PdH deposited on β-Ga₂O₃ (010)
functional: r2SCAN with HSE06 band edges
remark: this method failed its lab check
electron barrier: 1.37 eV
hole barrier: 2.81 eV